Computed values

## In1 Ir1 Mg1 (Pmmm, no. 47)
r2SCAN results
density of states at the Fermi level with spin-orbit coupling: 0.32 per eV per atom

## Mn2Pd2PtAu2 (C2/m)
r2SCAN results
density of states at the Fermi level with spin-orbit coupling: 0.36 per eV per atom

## Ca4AuGa (C2/c)
r2SCAN results
density of states at the Fermi level with spin-orbit coupling: 0.68 per eV per atom

## Fe1 Li1 Pt6 (Fm-3m, no. 225)
r2SCAN results
density of states at the Fermi level with spin-orbit coupling: 0.68 per eV per atom
cohesive energy including spin-orbit coupling: 5.00 eV/atom

## Mg2Ag7Sn2 (C2/m)
r2SCAN results
density of states at the Fermi level with spin-orbit coupling: 0.26 per eV per atom

## Ba2 Ir1 S1 (P21/m, no. 11)
r²SCAN+rVV10 results
density of states at the Fermi level with spin-orbit coupling: 0.24 per eV per atom

## cubic germanium telluride (Fm-3m, no. 225)
r²SCAN+rVV10 results
density of states at the Fermi level with spin-orbit coupling: 0.002 per eV per atom

## Ce3NiPt2Pb2Sn (Amm2)
r2SCAN results
density of states at the Fermi level with spin-orbit coupling: 0.55 per eV per atom